Computed values

With B3LYP, we obtain for strontianite (SrCO$_{3}$) a unit cell volume (Z = 4) of 269.8 Å³ and a volume per atom of 13.49 Å³.

Calculations on CsScHgF$_{6}$ (space group P312) with r2SCAN meta-GGA yield a unit cell volume (Z = 1) of 188.9 Å³.

With DFT-LDA, we obtain for WMoIrAl (space group Pmmm) a unit cell volume of 57.95 Å³, a number of formula units Z of 1 and a volume per atom of 14.49 Å³.

Calculations on zinc-blende ScN with r2SCAN meta-GGA yield a unit cell volume of 116.5 Å³ and a number of atoms in the cell of 8.

Calculations on YRh2Ga (space group P4/mmm) with r2SCAN meta-GGA yield a unit cell volume (4 atoms) of 65.68 Å³.

With DFT (PBEsol), we obtain for SnCdTe$_{2}$ (space group R3m) a unit cell volume (hexagonal axes) of 466.0 Å³ and a number of formula units Z of 3.

Calculations on PdGaF7 (space group P21/c) with r2SCAN+rVV10 yield a unit cell volume (Z = 4) of 418.3 Å³.

Calculations on TaOs6Ir3 (space group P21/m) with r2SCAN meta-GGA yield a unit cell volume of 286.8 Å³ and a number of atoms in the cell of 20.

With r2SCAN+D3(BJ), we obtain for As$_{4}$Se$_{3}$ (space group R-3m) a unit cell volume (hexagonal axes) of 479.7 Å³ and a number of formula units Z of 3.

Calculations on LaIrRhSnP (space group P4/nmm) with PET-OMat-S (machine-learned potential) yield a unit cell volume (Z = 2) of 191.0 Å³ and a volume per atom of 19.10 Å³.

With SevenNet-l3i5 (machine-learned potential), we obtain for Ge$_{3}$Si (space group P3m1) a unit cell volume of 91.47 Å³ and a number of formula units Z of 1.

With PET-OMat-S (machine-learned potential), we obtain for BVO4 (space group I-4) a unit cell volume (Z = 2) of 180.2 Å³.

Calculations on CaSeO3 (space group P21/c) with MACE-MPA-0 (machine-learned potential) yield a unit cell volume of 301.1 Å³ and a number of formula units Z of 4.

Calculations on BeZn2Hg2Te5 (space group Pm) with DFT (PBEsol) yield a unit cell volume (20 atoms) of 585.7 Å³.

Calculations on Ti$_{5}$TeS$_{3}$ (space group Cm) with r2SCAN meta-GGA yield a unit cell volume (Z = 2) of 315.7 Å³.

Calculations on CdTi(BO3)2 (space group R-3) with HSE06 hybrid DFT yield a unit cell volume (hexagonal axes) of 303.3 Å³ and a number of atoms in the cell of 30.

With r2SCAN+rVV10, we obtain for Zn4Sb5I (space group I-4) a unit cell volume (Z = 2) of 599.8 Å³.

Calculations on Ba2AlTaO6 (space group P-3m1) with r2SCAN meta-GGA yield a unit cell volume (30 atoms) of 393.9 Å³.

With optPBE-vdW, we obtain for Zn$_{2}$HgSe$_{2}$Te (space group Cm) a unit cell volume of 337.2 Å³ and a number of formula units Z of 2.

Calculations on PtCo$_{3}$ (space group Imm2) with DFT-LDA yield a unit cell volume of 91.28 Å³ and a number of atoms in the cell of 8.

Calculations on TiV$_{4}$C (space group I4/mmm) with DFT (PBEsol) yield a unit cell volume of 436.0 Å³, a number of atoms in the cell of 36 and a volume per atom of 12.11 Å³.

Calculations on ScCr$_{8}$Ti$_{7}$F$_{48}$ (space group P-1) with r2SCAN+U yield a unit cell volume of 810.9 Å³ and a number of formula units Z of 1.

Calculations on MgPbSnTe$_{3}$ (space group P3m1) with DFT (PBEsol) yield a unit cell volume of 181.2 Å³, a number of formula units Z of 1 and a volume per atom of 30.19 Å³.

With r2SCAN meta-GGA, we obtain for Ti2Mg3Al3 (space group Pmmm) a unit cell volume (8 atoms) of 139.8 Å³ and a volume per atom of 17.48 Å³.

Calculations on Cu with DFT (PBEsol) yield a unit cell volume of 45.28 Å³ and a number of atoms in the cell of 4.

With r2SCAN meta-GGA, we obtain for Rh$_{5}$Ir$_{3}$O$_{12}$ (space group R3) a unit cell volume (hexagonal axes) of 644.4 Å³ and a number of atoms in the cell of 60.

With DFT (PBEsol), we obtain for BaNbPt$_{4}$ (space group F-43m) a unit cell volume of 443.6 Å³ and a number of formula units Z of 4.

Calculations on InSbS2 (space group R3m) with rVV10 yield a unit cell volume (hexagonal axes, 12 atoms) of 319.0 Å³.

With DFT (PBEsol), we obtain for Mg$_{6}$ZnCd$_{3}$ (space group Cm) (remark: doubtful: it relaxed to a cell whose proportions differ from the given one's by over 8%) a unit cell volume of 427.4 Å³, a number of atoms in the cell of 20 and a volume per atom of 21.37 Å³.

Calculations on NbPtSi (space group Pnma) with r2SCAN meta-GGA yield a unit cell volume (Z = 4) of 182.3 Å³.

Calculations on BaAg$_{2}$Ga (space group R-3m) with DFT (PBEsol) yield a unit cell volume (hexagonal axes) of 308.2 Å³ and a number of formula units Z of 3.

Calculations on In$_{3}$Ga$_{3}$Sb$_{2}$As$_{4}$ (space group Cm) with r2SCAN meta-GGA yield a unit cell volume of 663.6 Å³ and a number of atoms in the cell of 24.